Computed values

ordered Hf₀.₇₅Ti₀.₂₅O₂ [No. 2] was studied in DFT (r2SCAN), where its Bader partial charge averaged over Hf sites equals 2.73 e, its Bader partial charge averaged over Ti sites equals 2.35 e and its Bader partial charge averaged over O sites equals -1.32 e.

FeSi-type cobalt monogermanide was studied in DFT (r2SCAN), where its Bader partial charge averaged over Co sites equals -0.10 e and its Bader partial charge averaged over Ge sites equals 0.10 e.

Within DFT (r2SCAN), Rh₅SnSi [No. 123] is found to have a Bader partial charge averaged over Rh sites of -0.37 e, a Bader partial charge averaged over Sn sites of 0.90 e and a Bader partial charge averaged over Si sites of 0.95 e.

Within DFT (r2SCAN), TiV6Mo2 [C2/m] is found to have a Bader partial charge averaged over Ti sites of 0.98 e, a Bader partial charge averaged over V sites of 0.21 e and a Bader partial charge averaged over Mo sites of -1.13 e.

Within DFT (r2SCAN), NbCrIr₆ [No. 187] is found to have a Bader partial charge averaged over Nb sites of 1.64 e, a Bader partial charge averaged over Cr sites of 1.14 e and a Bader partial charge averaged over Ir sites of -0.46 e.

Ca₂ZnGa₃ [No. 69] was studied in DFT (r2SCAN), where its Bader partial charge averaged over Ca sites equals 1.37 e, its Bader partial charge averaged over Zn sites equals -0.48 e and its Bader partial charge averaged over Ga sites equals -0.75 e.

SrMgRh₄ [No. 216] was studied in DFT (r2SCAN), where its Bader partial charge averaged over Sr sites equals 1.27 e, its Bader partial charge averaged over Mg sites equals 1.59 e and its Bader partial charge averaged over Rh sites equals -0.71 e.

BaMo₆Te₃S₃ [No. 174] was studied in r2SCAN+rVV10, where its Bader partial charge averaged over Ba sites equals 1.43 e, its Bader partial charge averaged over Mo sites equals 0.62 e, its Bader partial charge averaged over Te sites equals -0.71 e and its Bader partial charge averaged over S sites equals -1.01 e.

Cs₄Y₂O₄(O₂) [No. 12] was studied in DFT (r2SCAN), where its Bader partial charge averaged over Cs sites equals 0.79 e, its Bader partial charge averaged over Y sites equals 2.15 e and its Bader partial charge averaged over O sites equals -1.24 e.

Within DFT (r2SCAN), alpha-AgGaO2 [R-3m] is found to have a Bader partial charge averaged over Ag sites of 0.52 e, a Bader partial charge averaged over Ga sites of 1.99 e and a Bader partial charge averaged over O sites of -1.26 e.

Ce₂Rh₃Bi₅ [No. 36] was studied in DFT (r2SCAN), where its Bader partial charge averaged over Ce sites equals 1.44 e, its Bader partial charge averaged over Rh sites equals -0.80 e and its Bader partial charge averaged over Bi sites equals -0.10 e.

ScAu₈Ga₂ [No. 12] was studied in DFT (r2SCAN), where its Bader partial charge averaged over Sc sites equals 1.73 e, its Bader partial charge averaged over Au sites equals -0.40 e and its Bader partial charge averaged over Ga sites equals 0.76 e.

Ba₂CuZrSe₅ [No. 36] was studied in r2SCAN+rVV10, where its Bader partial charge averaged over Ba sites equals 1.43 e, its Bader partial charge averaged over Cu sites equals 0.43 e, its Bader partial charge averaged over Zr sites equals 2.05 e and its Bader partial charge averaged over Se sites equals -1.07 e.

RhPdPt [Pmmn] was studied in DFT (r2SCAN), where its Bader partial charge averaged over Rh sites equals 0.16 e, its Bader partial charge averaged over Pd sites equals 0.05 e and its Bader partial charge averaged over Pt sites equals -0.21 e.

Within DFT (r2SCAN), BaMgRhIn₃ [No. 51] is found to have a Bader partial charge averaged over Ba sites of 1.19 e, a Bader partial charge averaged over Mg sites of 1.51 e, a Bader partial charge averaged over Rh sites of -1.61 e and a Bader partial charge averaged over In sites of -0.36 e.

CsCaMnCl₆ [No. 5] was studied in r2SCAN+U+rVV10, where its Bader partial charge averaged over Cs sites equals 0.90 e, its Bader partial charge averaged over Ca sites equals 1.59 e, its Bader partial charge averaged over Mn sites equals 1.62 e and its Bader partial charge averaged over Cl sites equals -0.69 e.

Within DFT (r2SCAN), ThNiSi3 [Cmmm] is found to have a Bader partial charge averaged over Th sites of 1.69 e, a Bader partial charge averaged over Ni sites of -0.80 e and a Bader partial charge averaged over Si sites of -0.30 e.

Tb7RhI12 [R-3] was studied in r2SCAN+rVV10, where its Bader partial charge averaged over Tb sites equals 1.63 e, its Bader partial charge averaged over Rh sites equals -3.00 e and its Bader partial charge averaged over I sites equals -0.70 e.

Within DFT (r2SCAN), Pd₂ZrSi [No. 63] is found to have a Bader partial charge averaged over Pd sites of -0.90 e, a Bader partial charge averaged over Zr sites of 1.73 e and a Bader partial charge averaged over Si sites of 0.08 e.

Within r2SCAN+U, MnCrTeO₆ [No. 15] is found to have a Bader partial charge averaged over Mn sites of 1.89 e, a Bader partial charge averaged over Cr sites of 1.91 e, a Bader partial charge averaged over Te sites of 3.42 e and a Bader partial charge averaged over O sites of -1.20 e.

BaMn2(P2O7)2 [P-1] was studied in r2SCAN+U, where its Bader partial charge averaged over Ba sites equals 1.72 e, its Bader partial charge averaged over Mn sites equals 1.97 e, its Bader partial charge averaged over P sites equals 3.87 e and its Bader partial charge averaged over O sites equals -1.51 e.

Within DFT (r2SCAN), ordered LaZn₂In₁.₅Ga₀.₅ [No. 115] is found to have a Bader partial charge averaged over La sites of 1.45 e, a Bader partial charge averaged over Zn sites of -0.31 e, a Bader partial charge averaged over In sites of -0.42 e and a Bader partial charge averaged over Ga sites of -0.40 e.

cesium magnesium iodide (CsMgI₃) [No. 194] was studied in r2SCAN+rVV10, where its Bader partial charge averaged over Cs sites equals 0.85 e, its Bader partial charge averaged over Mg sites equals 1.68 e and its Bader partial charge averaged over I sites equals -0.84 e.

C₁₂H₂₀N₂O₆ [No. 2] was studied in r2SCAN+rVV10, where its Bader partial charge averaged over C sites equals 0.59 e, its Bader partial charge averaged over H sites equals 0.16 e, its Bader partial charge averaged over O sites equals -1.26 e and its Bader partial charge averaged over N sites equals -1.33 e.

FrNpS₂ [No. 194] was studied in r2SCAN+rVV10, where its Bader partial charge averaged over Fr sites equals 0.78 e, its Bader partial charge averaged over Np sites equals 1.89 e and its Bader partial charge averaged over S sites equals -1.34 e.

LaHfNi₂Al₄ [No. 38] was studied in DFT (r2SCAN), where its Bader partial charge averaged over La sites equals 1.21 e, its Bader partial charge averaged over Hf sites equals 1.28 e, its Bader partial charge averaged over Ni sites equals -2.87 e and its Bader partial charge averaged over Al sites equals 0.81 e.

Within r2SCAN+rVV10, C₁₄H₁₁NO₂ [No. 2] is found to have a Bader partial charge averaged over C sites of 0.20 e, a Bader partial charge averaged over H sites of 0.08 e, a Bader partial charge averaged over O sites of -1.20 e and a Bader partial charge averaged over N sites of -1.37 e.

Sr₃CaCoO₆ [No. 167] was studied in r2SCAN+U, where its Bader partial charge averaged over Sr sites equals 1.58 e, its Bader partial charge averaged over Ca sites equals 1.51 e, its Bader partial charge averaged over Co sites equals 1.59 e and its Bader partial charge averaged over O sites equals -1.31 e.

Within DFT (r2SCAN), γ-lithium iodate is found to have a Bader partial charge averaged over Li sites of 0.91 e, a Bader partial charge averaged over I sites of 2.69 e and a Bader partial charge averaged over O sites of -1.20 e.

MgPtCuAl [No. 216] was studied in DFT (r2SCAN), where its Bader partial charge averaged over Mg sites equals 1.62 e, its Bader partial charge averaged over Pt sites equals -2.76 e, its Bader partial charge averaged over Cu sites equals -0.59 e and its Bader partial charge averaged over Al sites equals 1.73 e.

Within r2SCAN+rVV10, C₃₈H₂₂Br₂N₂O₆Zn [No. 2] is found to have a Bader partial charge averaged over N sites of -1.34 e, a Bader partial charge averaged over H sites of 0.08 e, a Bader partial charge averaged over Zn sites of 1.42 e, a Bader partial charge averaged over C sites of 0.18 e, a Bader partial charge averaged over O sites of -1.21 e and a Bader partial charge averaged over Br sites of -0.09 e.

Within r2SCAN+rVV10, C₁₄H₈I₂N₄ [No. 14] is found to have a Bader partial charge averaged over C sites of 0.25 e, a Bader partial charge averaged over H sites of 0.11 e, a Bader partial charge averaged over N sites of -1.29 e and a Bader partial charge averaged over I sites of 0.41 e.